We ran r2SCAN on CaPtO3 (P6322) and found that its energy separation ΔE to the next valence band is 0.00 eV.
We ran r²SCAN+rVV10 on Hg2SnBr2 (R-3m) and found that its energy separation ΔE to the next valence band is 2.11 eV.